Within DFT-LDA, BSe (boron monoselenide) (Fmm2, #42) is found to have a volume of the conventional unit cell of 256.0 Å³ and a number of formula units Z of 8.

Within rigid-ion Morse (force field), BaNi2Ge2O7 (I4/mmm, #139) (remark: not the ground state) is found to have a volume of the conventional unit cell of 257.8 Å³, a number of atoms in the cell of 24 and a volume per atom of 10.74 Å³.

Within DFT (r2SCAN), LiCu2AuF8 (P-1, #2) is found to have a volume of the conventional unit cell of 147.0 Å³ and a number of formula units Z of 1.

PuZn2 (Fd-3m, #227) was studied in DFT (r2SCAN), where its volume of the conventional unit cell (Z = 8) equals 451.0 Å³.

Within DFT (r2SCAN), RbCO (I4/mmm, #139) is found to have a volume of the conventional unit cell of 224.2 Å³ and a number of formula units Z of 4.

Mg5Mn2O8 (Immm, #71) was studied in DFT (r2SCAN), where its volume of the conventional unit cell equals 299.7 Å³ and its number of atoms in the cell equals 30.

NaAs4O6Cl (C2/m) was studied in r²SCAN+rVV10, where its volume of the conventional unit cell (Z = 2) equals 399.6 Å³.

Within PBE+D3, Be2SiO4 (beryllium silicate) (R-3, #148) is found to have a volume of the conventional unit cell (hexagonal axes, 126 atoms) of 1118 Å³.

Within DFT (PBE), Sn4SbAs3 (Pm-3m, #221) is found to have a volume of the conventional unit cell of 206.3 Å³ and a number of formula units Z of 1.

Within r²SCAN+rVV10, MoB4 (R-3m) is found to have a volume of the conventional unit cell (hexagonal axes, Z = 3) of 123.5 Å³.

Sr3FeRuO8 (R3m, #160) was studied in DFT (PBEsol) (remark: doubtful), where its volume of the conventional unit cell (hexagonal axes, Z = 3) equals 542.2 Å³ and its volume per atom equals 13.90 Å³.

Within PET-OMat-S+D3(BJ) (machine-learned potential), Cs2PdC2 (P-3m1, #164) is found to have a volume of the conventional unit cell of 146.1 Å³ and a number of atoms in the cell of 5.

Within r²SCAN+rVV10, RbBSe2 (C2/c) is found to have a volume of the conventional unit cell of 420.6 Å³ and a number of formula units Z of 4.

Within r²SCAN+U, CsFeGeO4 (P321, #150) is found to have a volume of the conventional unit cell of 253.7 Å³, a number of formula units Z of 2 and a volume per atom of 18.12 Å³.

Within PET-OMAD-S (machine-learned potential), PbSiGe2 (P3m1, #156) is found to have a volume of the conventional unit cell (Z = 1) of 104.5 Å³.

Within MS-B86bl, K2CaI4 (I4/mmm, #139) is found to have a volume of the conventional unit cell of 726.6 Å³ and a number of formula units Z of 2.

Within optPBE-vdW, Na2ScTiO4 (P2/m, #10) is found to have a volume of the conventional unit cell of 91.66 Å³ and a number of formula units Z of 1.

Within DFT-LDA, BiSbSSe2 (C2/m) is found to have a volume of the conventional unit cell of 510.4 Å³ and a number of formula units Z of 4.

YAgSTe (P21, #4) was studied in MACE-MPA-0+D3(BJ) (machine-learned potential), where its volume of the conventional unit cell (8 atoms) equals 197.2 Å³ and its volume per atom equals 24.65 Å³.

Within DFT (r2SCAN), ordered LaP2O4Br0.5Cl0.5 (I4/mmm, #139) is found to have a volume of the conventional unit cell (32 atoms) of 454.5 Å³ and a volume per atom of 14.20 Å³.

NbMoAuAl5 (Pmm2, #25) was studied in DFT (PBEsol), where its volume of the conventional unit cell equals 123.6 Å³ and its number of formula units Z equals 1.

Within r²SCAN+rVV10, Ba4SnSbO (Cmcm) is found to have a volume of the conventional unit cell of 1018 Å³ and a number of formula units Z of 4.

Within hybrid DFT (HSE06), SrGeF6 (Fm-3m) is found to have a volume of the conventional unit cell (32 atoms) of 598.3 Å³ and a volume per atom of 18.70 Å³.

Ba2Pb3SnS6 (C2, #5) was studied in DFT (PBEsol), where its volume of the conventional unit cell (Z = 2) equals 659.2 Å³.